Q: What does PBEsol+DMFT give for NbSi (space group P213)?
A: The electronic heat capacity coefficient γ is 2.660 mJ/(mol K²).

Q: What does PBEsol+DMFT give for NiPd3Zn4As4 (space group P-43m)?
A: The electronic heat capacity coefficient γ is 11.23 mJ/(mol K²).

Q: What does DFT-r2SCAN give for Pt8In2P (space group P4/mmm)?
A: The energy above hull is 0.0 meV/atom, the cohesive energy is 5.36 eV/atom, the states at Fermi level is 0.45 per eV per atom, the unenhanced Sommerfeld coefficient is 11.7 mJ/(mol K²), the density is 17.28 g/cm³ and the formation energy with spin-orbit coupling is -0.445 eV/atom.

Task: estimate the PBEsol+DMFT result for NiGe3Se2Te2 (space group Cm).
Answer: electronic heat capacity coefficient γ 13.488 mJ/(mol K²)